First-principles data

When Cs3Bi4 in Immm is calculated with r2SCAN, harmonic, the maximum phonon energy ħω_max (r²SCAN) is 114 cm-1, the ω_min at cell-doubling q-points (r2SCAN, negative if imaginary) is 2 cm-1, the upper bound over lower bound of the lowest forbidden phonon frequency range (DFT-r2SCAN, 1 if there is none) is 1.4 and the C_V per unit volume at 298 K (r²SCAN, harmonic) is 0.799 MJ/(m³·K).